Calculations on Sn2O(C4O4)·H2O [C2/m] with r2SCAN+rVV10 yield a mean Bader basin volume (Sn) of 23.3 Å³, a mean Bader basin volume (H) of 1.6 Å³, a mean Bader basin volume (C) of 7.1 Å³ and a mean Bader basin volume (O) of 15.5 Å³.
With DFT (r2SCAN), we obtain for Pr3InO [Pm-3m] a mean Bader basin volume (Pr) of 24.4 Å³, a mean Bader basin volume (In) of 40.8 Å³ and a mean Bader basin volume (O) of 12.5 Å³.
Calculations on Y2Cu2Si [C2/c] with DFT (r2SCAN) yield a mean Bader basin volume (Y) of 16.3 Å³, a mean Bader basin volume (Cu) of 19.1 Å³ and a mean Bader basin volume (Si) of 23.5 Å³.
With DFT (r2SCAN), we obtain for WNi5Pt6 [Immm] a mean Bader basin volume (W) of 12.2 Å³, a mean Bader basin volume (Ni) of 10.1 Å³ and a mean Bader basin volume (Pt) of 16.4 Å³.
Calculations on Mn3Au7 [C2/m] with DFT (r2SCAN) yield a mean Bader basin volume (Mn) of 11.3 Å³ and a mean Bader basin volume (Au) of 19.3 Å³.
Calculations on Eu(OH)2·H2O [P21/m] with DFT (r2SCAN) yield a mean Bader basin volume (Eu) of 18.0 Å³, a mean Bader basin volume (O) of 15.7 Å³ and a mean Bader basin volume (H) of 2.4 Å³.
With DFT (r2SCAN), we obtain for Ca2Rh [C2/m] a mean Bader basin volume (Ca) of 18.0 Å³ and a mean Bader basin volume (Rh) of 44.2 Å³.
Calculations on C8H4F6N4Zn [P64] with r2SCAN+rVV10 yield a mean Bader basin volume (Zn) of 10.5 Å³, a mean Bader basin volume (C) of 8.2 Å³, a mean Bader basin volume (N) of 12.9 Å³, a mean Bader basin volume (H) of 6.7 Å³ and a mean Bader basin volume (F) of 15.3 Å³.
With r2SCAN+rVV10, we obtain for Na3GeSe3 [P21/c] a mean Bader basin volume (Na) of 10.3 Å³, a mean Bader basin volume (Ge) of 16.4 Å³ and a mean Bader basin volume (Se) of 42.7 Å³.
With r2SCAN+U, we obtain for SrUF6 [Fm-3m] a mean Bader basin volume (Sr) of 17.9 Å³, a mean Bader basin volume (U) of 17.8 Å³ and a mean Bader basin volume (F) of 18.7 Å³.
With DFT (r2SCAN), we obtain for La2Co3RuAs4 [P-4m2] a mean Bader basin volume (La) of 19.9 Å³, a mean Bader basin volume (Co) of 13.0 Å³, a mean Bader basin volume (Ru) of 18.1 Å³ and a mean Bader basin volume (As) of 18.3 Å³.
With r2SCAN+rVV10, we obtain for Sr3Se2I2 [C2/m] a mean Bader basin volume (Sr) of 20.1 Å³, a mean Bader basin volume (Se) of 45.0 Å³ and a mean Bader basin volume (I) of 54.9 Å³.
Calculations on Pd3AuGa2 [Ibam] with DFT (r2SCAN) yield a mean Bader basin volume (Pd) of 17.5 Å³, a mean Bader basin volume (Au) of 17.7 Å³ and a mean Bader basin volume (Ga) of 12.3 Å³.
Calculations on CaMg2BiP [P3m1] with r2SCAN+rVV10 yield a mean Bader basin volume (Ca) of 14.9 Å³, a mean Bader basin volume (Mg) of 7.2 Å³, a mean Bader basin volume (Bi) of 53.2 Å³ and a mean Bader basin volume (P) of 44.3 Å³.
With r2SCAN+U, we obtain for LiBaCrF6 [P21/c] a mean Bader basin volume (Li) of 3.0 Å³, a mean Bader basin volume (Ba) of 23.5 Å³, a mean Bader basin volume (Cr) of 7.4 Å³ and a mean Bader basin volume (F) of 14.4 Å³.
Calculations on ZrPtAg [I4mm] with DFT (r2SCAN) yield a mean Bader basin volume (Zr) of 13.1 Å³, a mean Bader basin volume (Pt) of 22.6 Å³ and a mean Bader basin volume (Ag) of 18.6 Å³.